{"compound": "Hf7As4", "space_group": "C2/m", "method": "DFT-r2SCAN", "number of electrons in occupied 5d states per Hf atom": 3.2, "hafnium 5d band centre (filled states only, Fermi level at zero) [eV]": -2.26, "number of electrons in occupied 4s states per As atom": 1.4, "arsenic 4s band centre (filled states only, Fermi level at zero) [eV]": -12.09, "number of electrons in occupied 4p states per As atom": 3.7, "arsenic 4p band centre (filled states only, Fermi level at zero) [eV]": -4.23}
{"compound": "tetragonal Ni5Cu2Al", "space_group": "I4/mmm, #139", "method": "DFT-r2SCAN", "bare plasma frequency ω_pl [eV]": 4.47, "Fermi-surface rms average of v_F [×10⁵ m/s]": 4.01, "λ × ρ_0 [×10⁻¹⁶ Ω m²]": 11.6, "lowest plasma frequency ω_p [eV]": 4.44, "ω_p,max [eV]": 4.53, "ρλ product along the best axis [×10⁻¹⁶ Ω m²]": 11.3}